tetragonal Ag5Sc in P4/mmm was studied in hybrid DFT (HSE06), where its conventional cell volume (Z = 1) equals 111.1 Å³ and its volume per atom equals 18.52 Å³.
tetragonal NbTi in P4/nmm was studied in PET-OMat-S (machine-learned potential), where its conventional cell volume equals 71.15 Å³ and its number of formula units Z equals 2.
YSc4Pt5 in P4/mmm was studied in DFT (r2SCAN), where its conventional cell volume (10 atoms) equals 183.5 Å³.
Within DFT (r2SCAN), orthorhombic columbium in Cccm is found to have a conventional cell volume (12 atoms) of 222.0 Å³ and a volume per atom of 18.50 Å³.
Within PET-MAD-S 1.6+D3(BJ) (machine-learned potential), Li2AgBiCl6 in R3 is found to have a conventional cell volume (hexagonal axes, Z = 3) of 675.4 Å³.
MgZnGe2O6 in R3 was studied in DFT-PBE, where its conventional cell volume (hexagonal axes) equals 297.8 Å³ and its number of formula units Z equals 3.
Within DFT (r2SCAN), hexagonal InPt2Sc in P6_3/mmc is found to have a conventional cell volume (8 atoms) of 149.4 Å³.
rhombohedral NbTaK2O6 in R3m was studied in PW91, where its conventional cell volume (hexagonal axes) equals 394.0 Å³ and its number of atoms in the cell equals 30.
tetragonal SnCu4 in I4/m was studied in MACE-MPA-0 (machine-learned potential), where its conventional cell volume (10 atoms) equals 139.2 Å³.
orthorhombic GaAlPBi in Pmn2_1 was studied in r2SCAN+rVV10, where its conventional cell volume (8 atoms) equals 202.6 Å³ and its volume per atom equals 25.32 Å³.
Within DFT (r2SCAN), cubic BeNa24Te7F12 in P-43m is found to have a conventional cell volume (44 atoms) of 825.0 Å³.
Within DFT-PBEsol, trigonal Al6Zr3Hf3C10 in P-3m1 is found to have a conventional cell volume (22 atoms) of 262.1 Å³ and a volume per atom of 11.91 Å³.
Within DFT (r2SCAN), tetragonal TlMgSb in P4/nmm is found to have a conventional cell volume of 178.4 Å³, a number of atoms in the cell of 6 and a volume per atom of 29.73 Å³.
Within PET-MAD-S 1.6 (machine-learned potential), orthorhombic MoNb2O8 in Cmm2 is found to have a conventional cell volume of 308.8 Å³ and a number of atoms in the cell of 22.
ZrSi3O8 in P3 was studied in DFT-PBE (remark: doubtful), where its conventional cell volume equals 226.5 Å³, its number of atoms in the cell equals 12 and its volume per atom equals 18.88 Å³.
Within DFT (r2SCAN), Ru7Ni3 in Amm2 is found to have a conventional cell volume (20 atoms) of 253.9 Å³ and a volume per atom of 12.70 Å³.
Within PET-MAD-S 1.6 (machine-learned potential), cubic AlPt3 is found to have a conventional cell volume of 59.20 Å³, a number of formula units Z of 1 and a volume per atom of 14.80 Å³.
monoclinic Au3Pt in C2/m was studied in DFT (r2SCAN), where its conventional cell volume (8 atoms) equals 135.0 Å³.
Within r2SCAN+rVV10, orthorhombic Be3O2F2 in Cmc2_1 is found to have a conventional cell volume of 224.8 Å³ and a number of formula units Z of 4.
Within DFT-PBE, orthorhombic InTl in Imma is found to have a conventional cell volume of 462.6 Å³, a number of formula units Z of 8 and a volume per atom of 28.91 Å³.
Within SevenNet-l3i5 (machine-learned potential), SrCaMg4O6 in C2/m is found to have a conventional cell volume of 292.1 Å³ and a number of formula units Z of 2.
ScRu2Sb2 in I4/mmm was studied in DFT-PBEsol, where its conventional cell volume equals 200.1 Å³ and its number of atoms in the cell equals 10.
Within PET-OMat-S (machine-learned potential), tetragonal NaTl3S2 in P-4m2 is found to have a conventional cell volume of 187.7 Å³ and a number of atoms in the cell of 6.
orthorhombic PbMg3F8 in Cmmm was studied in DFT-PBE, where its conventional cell volume equals 293.9 Å³ and its number of formula units Z equals 2.